We ran r²SCAN+U on NiTa2O6 [Pnnm] and found that its theoretical density is 8.36 g/cm^3.